When Na2HoTmSe4 in P2/m is calculated with r2SCAN+rVV10 shifted to the HSE06 gap (remark: 4f levels left out), the computed onset above band gap is 1.00 eV, the onset of direct absorption at 10 per μm is 3.73 eV, the direct absorption at 589 nm is 0.00 per μm and the efficiency of an ideal solar cell 0.5 μm thick by direct absorption is 0.7 %.
When CuScHfS4 in Imma is calculated with r2SCAN shifted to the HSE06 gap, the computed onset above band gap is 0.05 eV, the onset of direct absorption at 10 per μm is 2.64 eV, the direct absorption at 589 nm is 4.8 per μm and the efficiency of an ideal solar cell 0.5 μm thick by direct absorption is 27.9 %.
When CsMnSe2 in Immm is calculated with r2SCAN+rVV10 shifted to the HSE06 gap, the computed onset above band gap is 0.04 eV, the onset of direct absorption at 10 per μm is 0.78 eV, the direct absorption at 589 nm is 7.3 per μm and the efficiency of an ideal solar cell 0.5 μm thick by direct absorption is 16.3 %.
When Ca3IrO6 in P2_1/c is calculated with r2SCAN shifted to the HSE06 gap, the computed onset above band gap is 0.38 eV, the onset of direct absorption at 10 per μm is 2.40 eV, the direct absorption at 589 nm is 0.34 per μm and the efficiency of an ideal solar cell 0.5 μm thick by direct absorption is 16.6 %.
We ran r2SCAN+U+rVV10 shifted to the HSE06 gap on CrF4 in P21/c and found that its computed onset above band gap is 0.16 eV, its onset of direct absorption at 10 per μm is 4.54 eV, its direct absorption at 589 nm is 0.00 per μm and its efficiency of an ideal solar cell 0.5 μm thick by direct absorption is 4.8 %.
When Ba3InGa2O8 in C2/m is calculated with r2SCAN shifted to the HSE06 gap, the computed onset above band gap is 0.26 eV, the onset of direct absorption at 10 per μm is 2.90 eV, the direct absorption at 589 nm is 0.00 per μm and the efficiency of an ideal solar cell 0.5 μm thick by direct absorption is 7.9 %.
We ran r2SCAN shifted to the HSE06 gap on Ca5PuN4 in C2/m and found that its computed onset above band gap is 0.15 eV, its onset of direct absorption at 10 per μm is 1.26 eV, its direct absorption at 589 nm is 15 per μm and its efficiency of an ideal solar cell 0.5 μm thick by direct absorption is 25.6 %.
When LiPb2InBr6 in R3 is calculated with r2SCAN shifted to the HSE06 gap+SOC, the computed onset above band gap is 0.27 eV, the onset of direct absorption at 10 per μm is 3.24 eV, the direct absorption at 589 nm is 0.00 per μm and the efficiency of an ideal solar cell 0.5 μm thick by direct absorption is 13.5 %.
We ran r2SCAN shifted to the HSE06 gap on Sr2PaNpO8 in P2/m and found that its computed onset above band gap is 0.04 eV, its onset of direct absorption at 10 per μm is 3.13 eV, its direct absorption at 589 nm is 0.00 per μm and its efficiency of an ideal solar cell 0.5 μm thick by direct absorption is 10.2 %.
When LiCoPdF6 in P4_2nm is calculated with r2SCAN+U shifted to the HSE06 gap, the computed onset above band gap is 0.02 eV, the onset of direct absorption at 10 per μm is 2.35 eV, the direct absorption at 589 nm is 1.7 per μm and the efficiency of an ideal solar cell 0.5 μm thick by direct absorption is 28.1 %.
When Ba4SbAsCl2 in P2/m is calculated with r2SCAN+rVV10 shifted to the HSE06 gap, the computed onset above band gap is 0.14 eV, the onset of direct absorption at 10 per μm is 2.04 eV, the direct absorption at 589 nm is 10 per μm and the efficiency of an ideal solar cell 0.5 μm thick by direct absorption is 29.8 %.
We ran r2SCAN shifted to the HSE06 gap on Ag2Cr3NbS8 in P2221 and found that its computed onset above band gap is 0.09 eV, its onset of direct absorption at 10 per μm is 1.29 eV, its direct absorption at 589 nm is 24 per μm and its efficiency of an ideal solar cell 0.5 μm thick by direct absorption is 21.5 %.
We ran r2SCAN shifted to the HSE06 gap on RbNa(O2)2 in P-1 and found that its computed onset above band gap is 0.01 eV, its onset of direct absorption at 10 per μm is 2.36 eV, its direct absorption at 589 nm is 0.00 per μm and its efficiency of an ideal solar cell 0.5 μm thick by direct absorption is 16.9 %.
We ran r2SCAN shifted to the HSE06 gap on body-centered tetragonal ZnO and found that its computed onset above band gap is 0.03 eV, its onset of direct absorption at 10 per μm is 3.27 eV, its direct absorption at 589 nm is 0.00 per μm and its efficiency of an ideal solar cell 0.5 μm thick by direct absorption is 10.9 %.
When LaMgAuTe3 in P2_1/m is calculated with r2SCAN+rVV10 shifted to the HSE06 gap, the computed onset above band gap is 0.07 eV, the onset of direct absorption at 10 per μm is 2.10 eV, the direct absorption at 589 nm is 10 per μm and the efficiency of an ideal solar cell 0.5 μm thick by direct absorption is 11.9 %.
When ScNbIr2Bi2 in Pmn2_1 is calculated with r2SCAN shifted to the HSE06 gap, the computed onset above band gap is 0.22 eV, the onset of direct absorption at 10 per μm is 1.81 eV, the direct absorption at 589 nm is 27 per μm and the efficiency of an ideal solar cell 0.5 μm thick by direct absorption is 23.5 %.